DFT results

r²SCAN with HSE06 band edges predicts that oxygen substituting for phosphorus (O_P) in monoclinic ordered ZnGeAs1.5P0.5 in #5 has a zero phonon line (electron capture at charge 0) of 0.78 eV, a relaxation energy (electron capture at charge 0) of 0.32 eV, a mean phonon energy (electron capture at charge 0) of 23 meV, a lower bound on the Huang Rhys factor (electron capture at charge 0) of 14.0, a classical barrier to nonradiative capture (electron capture at charge 0) of 0.17 eV and an emission peak if radiative (electron capture at charge 0) of 0.47 eV.

r²SCAN+rVV10 with HSE06 band edges predicts that Sb on Ge's site in AgInGeTe4 in I-4 (remark: further charges may be stable) has a zero phonon line (hole capture at charge 0) of 0.75 eV, a relaxation energy (hole capture at charge 0) of 0.15 eV, a mean phonon energy (hole capture at charge 0) of 14 meV, a lower bound on the Huang Rhys factor (hole capture at charge 0) of 10.6, a classical barrier to nonradiative capture (hole capture at charge 0) of 0.61 eV and an emission peak if radiative (hole capture at charge 0) of 0.60 eV.

r²SCAN with HSE06 band edges predicts that a sulfur monovacancy (V_S) in cubic ordered Cd0.75Zn0.25S in #215 has a zero phonon line (electron capture at charge +1) of 1.63 eV, a mean phonon energy (electron capture at charge +1) of 13 meV and a classical barrier to nonradiative capture (electron capture at charge +1) of 0.04 eV.

r²SCAN with HSE06 band edges gives fluorine substituting for selenium (F_Se) in monoclinic MgZn2Se3 in #9 (site 4a: 0.37 0.41 0.12) a zero phonon line (hole capture at charge -1) of 1.70 eV, a relaxation energy (hole capture at charge -1) of 0.77 eV, a mean phonon energy (hole capture at charge -1) of 19 meV, a lower bound on the Huang Rhys factor (hole capture at charge -1) of 40.5, a classical barrier to nonradiative capture (hole capture at charge -1) of 0.28 eV and an emission peak if radiative (hole capture at charge -1) of 0.93 eV.

r²SCAN with HSE06 band edges predicts that a silicon monovacancy (V_Si) in tetragonal Li5La5Si4N12 in #117 has a zero phonon line (electron capture at charge +2) of 1.88 eV, a relaxation energy (electron capture at charge +2) of 0.71 eV, a mean phonon energy (electron capture at charge +2) of 89 meV, a lower bound on the Huang Rhys factor (electron capture at charge +2) of 8.1, a classical barrier to nonradiative capture (electron capture at charge +2) of 0.48 eV and an emission peak if radiative (electron capture at charge +2) of 1.17 eV.

r²SCAN+rVV10 with HSE06 band edges gives a selenium self-interstitial (Se_i) in tetragonal ordered Cd0.25Zn0.75Se in #115 a zero phonon line (electron capture at charge +1) of 1.88 eV, a relaxation energy (electron capture at charge +1) of 0.23 eV, a mean phonon energy (electron capture at charge +1) of 26 meV, a lower bound on the Huang Rhys factor (electron capture at charge +1) of 8.9, a classical barrier to nonradiative capture (electron capture at charge +1) of 2.95 eV and an emission peak if radiative (electron capture at charge +1) of 1.65 eV.

r²SCAN with HSE06 band edges gives Nb on Zr's site in wurtsalt ZnZrN2 in P3m1 (remark: further charges may be stable) a zero phonon line (hole capture at charge 0) of 2.30 eV, a relaxation energy (hole capture at charge 0) of 0.52 eV, a mean phonon energy (hole capture at charge 0) of 69 meV and an emission peak if radiative (hole capture at charge 0) of 1.78 eV.

r²SCAN with HSE06 band edges gives Mg vacancy in MgSn2O5 in Cmcm a zero phonon line (electron capture at charge +1) of 2.03 eV, a relaxation energy (electron capture at charge +1) of 1.40 eV, a mean phonon energy (electron capture at charge +1) of 100 meV, a lower bound on the Huang Rhys factor (electron capture at charge +1) of 14.1 and a classical barrier to nonradiative capture (electron capture at charge +1) of 0.07 eV.